Calculated properties

With DFT-r2SCAN, we obtain for the crystalline PdRu/a-Al2O3 interface, with 4.5 interfacial O atoms per nm² (remark: a learned potential made the glass; this method failed its lab check) an effective work function of 5.885 eV.
With DFT-r2SCAN, we obtain for trigonal FeZnSb2 (space group P-3m1) a field gradient Vzz (Fe) of -2.13 ×10²¹ V/m², a field gradient's asymmetry (Fe) of 0.77, a field gradient Vzz (Zn) of -5.29 ×10²¹ V/m², a field gradient's asymmetry (Zn) of 0.14, a quadrupole coupling size (Zn) of 15.6 MHz and a highest NQR line (Zn) of 4.66 MHz.
With DFT-r2SCAN, we obtain for monoclinic InGe3N3 (space group P2_1/c) a density of 5.53 g/cm³, an energy above competing phases of 89 meV/atom, a cohesive energy of 4.09 eV/atom and a states at Fermi level of 0.06 per eV per atom.
Calculations on conduction electrons in orthorhombic ZrPdGe (space group Pnma) with r2SCAN + SOC (remark: The undoped crystal's own electrons and holes change the coefficient by 10 μV/K or more up to 10²⁰ per cm³ at 300 K, up to 10²¹ at 600 K and up to 10²¹ at 900 K, and the second set's often at heavier doping and lower temperature too. Those values hang on the overlap, and on giving electrons and holes the same relaxation time. HSE06 gives these bands no gap) yield a Seebeck coefficient at 900 K (doping 1e+18 per cm³) of -23 μV/K, a Seebeck coefficient at 900 K (doping 1e+19 per cm³) of -25 μV/K, a Seebeck coefficient at 900 K (doping 1e+20 per cm³) of -35 μV/K and a Seebeck coefficient at 900 K (doping 1e+21 per cm³) of -87 μV/K.
With DFT-PBEsol, we obtain for rhombohedral Na2LiAg3C6 (space group R32) a bulk modulus of 33 GPa.
With r2SCAN+rVV10, we obtain for cubic Ag3TiTe4 (space group P-43m) an interband ε2 (0.5 eV) of 9.0, an interband ε2 (0.75 eV) of 2.3, an interband ε2 (1 eV) of 4.5, an interband ε2 (1.25 eV) of 3.3, an interband ε2 (1.5 eV) of 0.87 and an interband ε2 (2 eV) of 3.4.
Calculations on CaLa5Si12ON21 (space group P1) with r2SCAN+U, at the ground state's structure yield an estimated depth of Ce³⁺'s 5d level below the conduction band of 0.53 eV.
Calculations on Mg on Ge's site in MgGeN2 (space group Cm) (site 2a at 0.75 0 0.27, in equilibrium with the phases into which the crystal would decompose) with r2SCAN with HSE06 band edges (remark: further charges may be stable) yield a formation energy with Fermi level in mid gap of 1.92 eV.
With DFT-PBEsol, we obtain for monoclinic CuAlSTe (space group Cc) (under biaxial strain of +2% in the (001) plane) (remark: doubtful) a mean electronic relative permittivity of 8.848 and a long-wavelength refractive index (mean over directions) of 2.975.
Calculations on tetragonal CrMn2InN (space group P4/mmm) with DFT-r2SCAN yield a plasma frequency of 2.24 eV, a rms Fermi velocity of 2.31 ×10⁵ m/s, a resistivity times mean free path of 25.4 ×10⁻¹⁶ Ω m², a lowest plasma frequency of 2.18 eV, a highest plasma frequency of 2.35 eV and a resistivity times mean free path along best axis of 20.4 ×10⁻¹⁶ Ω m².
Calculations on triclinic C7H11NOS (space group P-1) with r2SCAN+rVV10 yield a distance to the next valence band of 0.33 eV.
With r2SCAN+rVV10, we obtain for monoclinic C15H15BrN4 (space group P2_1/m) an energy above hull of 211 meV/atom, a cohesive energy of 4.93 eV/atom and a density of 1.60 g/cm³.
Calculations on amorphous As49Te40Se11 with r2SCAN+rVV10 (remark: a learned potential made the glass; this method failed its lab check; its conductivities tend to be low) yield a Allen-Feldman thermal conductivity (100 K) of 0.127 W/(m K), a Allen-Feldman thermal conductivity (150 K) of 0.132 W/(m K), a Allen-Feldman thermal conductivity (200 K) of 0.134 W/(m K), a Allen-Feldman thermal conductivity (250 K) of 0.135 W/(m K), a Allen-Feldman thermal conductivity (400 K) of 0.137 W/(m K) and a Allen-Feldman thermal conductivity (500 K) of 0.137 W/(m K).
Calculations on orthorhombic NiCuAl (space group Amm2) with DFT-PBEsol yield a lowest optical phonon at the zone centre (negative if imaginary) of 80.47 cm⁻¹.
With r2SCAN+rVV10, we obtain for monoclinic Na3Nd2SmTe6 (space group C2/m) a nearest neighbours (Sm–Te) of 3.14 Å, a nearest neighbours (Nd–Te) of 3.17 Å and a nearest neighbours (Na–Te) of 3.22 Å.
Calculations on cubic Mn2VGa (space group Fm-3m) with PBEsol+DMFT at 600 K with a fixed double counting yield a magnetic ions' share of the states at the poorer edge of the gap by DMFT, taken as 0 if there is no gap or a wide band sets it of 0.00 %.
With r2SCAN+rVV10, we obtain for cubic ScSb (100) on hexagonal MnAs (10-10) a work of separation of 0.86 J/m², a shortest distance across of 2.58 Å and a contact potential of -0.61 eV.
Calculations on Tl2PdF3Br (space group Amm2) (+6.75% shear strain between [001] and [100]) with MS0 yield an energy relative to the unstrained cell of 1.731 meV/atom and a shear stress of 0.357 GPa.
With DFT-r2SCAN, we obtain for Mn2SiS4 olivine (calculated at 600 K) a lattice thermal conductivity (a) of 0.97 W/(m K), a lattice thermal conductivity (b) of 1.3 W/(m K) and a lattice thermal conductivity (c) of 1.7 W/(m K).
With r2SCAN with HSE06 band edges, we obtain for the point defect Fe_Mg in rhombohedral magnesium sulphide (space group R3m) (Wyckoff position 3a at (0, 0, 0), chemical potentials most favourable to the defect) a formation energy with Fermi level in mid gap of 0.41 eV.
With r2SCAN + SOC, we obtain for rhombohedral Co2NiPtAl4 (space group R-3m) an orbital moments (spins along c, Co) of 0.028 μB, an orbital moments (spins along c, Ni) of 0.015 μB, an orbital moments (spins along c, Pt) of 0.015 μB, an orbital moments (spins along a, Ni) of 0.014 μB and an orbital moments (spins along a, Pt) of 0.016 μB.
With r2SCAN+rVV10, we obtain for hexagonal Cr2AlC (0001) on hexagonal Pr (0001) a work of separation of 3.18 J/m², a shortest distance across of 2.64 Å and a contact potential of 1.36 eV.
With DFT-r2SCAN, we obtain for tetragonal Sr2Pd4GeAs3 (space group P-4m2) a mean Bader basin volume (Sr) of 18.1 Å³, a mean Bader basin volume (Pd) of 20.2 Å³, a mean Bader basin volume (Ge) of 18.6 Å³ and a mean Bader basin volume (As) of 21.1 Å³.
Calculations on orthorhombic Zr4In (space group Imma) with DFT-r2SCAN yield a formation energy of -0.1 eV/atom.
Calculations on trigonal Rb2LiNiCl6 (space group P-3m1) with r2SCAN+U+rVV10 yield a magnetisation of 0.049 T and a spin polarisation at Fermi level of 100 %.
Calculations on the point defect V_O in monoclinic K3Sm(PO4)2 (space group P2_1/m) (lattice site 2e (0.94, 0.25, 0.9), growth environment where the defect forms most readily) with r2SCAN with HSE06 band edges (remark: further charges may be stable; By its imaginary polar vibration the perfect crystal would distort at 0 K, and these numbers are for the undistorted form) yield a formation energy with Fermi level in mid gap of 0.79 eV.
With DFT-r2SCAN, we obtain for trigonal Ag2InGaO4 (space group P-3m1) a field gradient Vzz (Ga) of 4.78 ×10²¹ V/m², a field gradient's asymmetry (Ga) of 0.00, a quadrupole coupling size (Ga) of 19.8 MHz and a highest NQR line (Ga) of 9.88 MHz.
With r2SCAN+rVV10, we obtain for orthorhombic Bi2SiO5 (100) on cubic GaAs (110) a shortest distance across of 1.88 Å.
With DFT-r2SCAN, we obtain for AcCuTeO6 (space group P312) a nearest neighbours (Te–O) of 1.93 Å, a nearest neighbours (Cu–O) of 1.99 Å and a nearest neighbours (Ac–O) of 2.53 Å.
With HSE06 + SOC, we obtain for p-type carriers in trigonal YMgCuP2 (space group P3m1) a Seebeck coefficient at 600 K (doping 1e+18 per cm³) of 520 μV/K, a Seebeck coefficient at 600 K (doping 1e+19 per cm³) of 326 μV/K, a Seebeck coefficient at 600 K (doping 1e+20 per cm³) of 147 μV/K and a Seebeck coefficient at 600 K (doping 1e+21 per cm³) of 54 μV/K.
With DFT-r2SCAN, we obtain for orthorhombic Zr3Rh4Si4 (space group Immm) an elastic constant (C44) of 94.3 GPa, an elastic constant (C55) of 102 GPa and an elastic constant (C66) of 118 GPa.
Calculations on tetragonal SrIrPdGaSn (space group P4/nmm) with DFT-r2SCAN yield a field gradient Vzz (Sn) of -12.1 ×10²¹ V/m² and a field gradient's asymmetry (Sn) of 0.00.